Computed values

- Fr4FeSbCl12 (P4/mmm): r²SCAN+U+rVV10 avg. Bader charge (Fr) 0.88 e, avg. Bader charge (Fe) 1.69 e, avg. Bader charge (Sb) 2.34 e, avg. Bader charge (Cl) -0.63 e
- C5H5F3N2O3 (P21/c, monoclinic): r²SCAN+rVV10 avg. Bader charge (C) 1.19 e, avg. Bader charge (H) 0.50 e, avg. Bader charge (O) -1.25 e, avg. Bader charge (N) -1.34 e, avg. Bader charge (F) -0.67 e
- MgCo2Ge (Fm-3m, cubic): r²SCAN max. atomic-sphere spin moment m_s 0.89 μ_B
- Cu2GeTeSe2 (Imm2, orthorhombic): r²SCAN position of the reflectivity dip 660 nm, reflectivity at the bottom of the spectral dip 29 %
- WRu2Zn (Fm-3m, cubic), at 5 GPa: HSE06 cell volume per atom 13.7 A^3/atom
- Ra2MgCl6 (P21/c, monoclinic): r²SCAN+rVV10 formation energy from the elements -2.72 eV/atom
- Ba2GaAl4Ge3 (P-4m2, tetragonal): r²SCAN calculated VBM–CBM gap 0.00 eV
- BaFeBr4 (I4122, tetragonal): r²SCAN+U+rVV10 m_e* 37.00 m_e
- BaHCl (P4/nmm), at 300 K: r²SCAN phonon frequency below which 50% of the heat is carried for a grain size of 100 nm 66 1/cm, phonon frequency below which 90% of the heat is carried for a grain size of 100 nm 108 1/cm
- beta′-MoO3 (P21/c, monoclinic): PBEsol m_e* 0.41 m_e
- Zr2MoAu (Fm-3m, cubic), (001) biaxial strain, ε = +1%: PET-OMat-S (machine-learned potential) cell volume per atom 19.3 A^3/atom
- a-C78H22 (mass density 2.332 g cm⁻³): r²SCAN+rVV10 (remark: a learned potential made the glass) modulus of elasticity 295.610 GPa, mean coordination number (MCN) 3.349, average distance between bonded atoms 1.477 Å, E_form 0.385 eV/atom, calculated pressure 8.515 GPa
- Rh2O3 (Pbcn, orthorhombic), oxygen self-interstitial (O_{i}), optimal growth conditions for forming the defect: r²SCAN with HSE06 band edges charge-state +2 formation energy (E_F at the VB maximum) 2.86 eV, charge-state +1 formation energy (E_F at the VB maximum) 3.79 eV, charge-state 0 formation energy (E_F at the VB maximum) 4.40 eV, charge-state -1 formation energy (E_F at the VB maximum) 6.86 eV, charge-state -2 formation energy (E_F at the VB maximum) 9.12 eV
- Sr2TaMoO6 (I4/m): r²SCAN+U total magnetic moment per atom 0.00 μB/atom
- Ho3PON4(112) surface (I4/mcm, tetragonal), terminated by a half layer of P2O2, with N beneath: r²SCAN vertical relaxation of surface phosphorus (negative towards the centre of the slab) -0.29 Å, vertical relaxation of surface oxygen (negative towards the centre of the slab) -0.31 Å
- USi3 (Pm-3m, cubic), (001) biaxial strain, ε = +0.5%: r²SCAN crystal density 8.261 g cm⁻³, mean distance to the closest neighbouring atom 2.836 Å, shortest bond length from U to its first coordination sphere 2.836 Å, distance from U to its farthest first-shell neighbor 2.848 Å, out-of-plane strain ε_⊥ for the (001) orientation -0.306 %; vs measured: unstrained USi3 (Pm-3m): density 8.12 g/cm³ (X-ray)